Sr3FeTc2O9 in P-3m1, trigonal by r²SCAN+U => states at the Fermi level per eV per atom of its element (Sr 4d) 0.026, states at the Fermi level per eV per atom of its element (Fe 3d) 0.003, states at the Fermi level per eV per atom of its element (Tc 4d) 1.02, states at the Fermi level per eV per atom of its element (O 2p) 0.19
Nb14MoAl in P4/mmm, tetragonal by DFT-r2SCAN => states at the Fermi level per eV per atom of its element (Nb 4d) 1.01, states at the Fermi level per eV per atom of its element (Mo 4d) 0.77, states at the Fermi level per eV per atom of its element (Al 3p) 0.31
ZrBeHg in Cmcm, orthorhombic by DFT-r2SCAN => states at the Fermi level per eV per atom of its element (Zr 4d) 0.78, states at the Fermi level per eV per atom of its element (Hg 5d) 0.018
BaAg3Te3 in P63/m, hexagonal by r²SCAN+rVV10 => states at the Fermi level per eV per atom of its element (Ag 4d) 0.22, states at the Fermi level per eV per atom of its element (Ba 5d) 0.20, states at the Fermi level per eV per atom of its element (Te 5s) 0.009, states at the Fermi level per eV per atom of its element (Te 5p) 1.05